Calculated properties

r²SCAN+U gives trigonal CoBPO4(OH)2 (No. 152) a ΔE_hull of 0.0 meV per atom and a mass per unit volume of 3.23 g/cm^3.
r²SCAN+U gives triclinic RbCo(SO4)2 (No. 2) a ΔE_hull of 6 meV per atom and a mass per unit volume of 3.32 g/cm^3.
DFT-r2SCAN gives trigonal Cs3AgTe2O8 (No. 164) a ΔE_hull of 53 meV per atom, an atomisation energy per atom of 3.57 eV/atom, a mass per unit volume of 5.05 g/cm^3 and an E_form (SOC) of -1.259 eV/atom.
DFT-r2SCAN gives trigonal CaMgBe2H8 (No. 147) a ΔE_hull of 5 meV per atom, an atomisation energy per atom of 2.82 eV/atom and a mass per unit volume of 1.35 g/cm^3.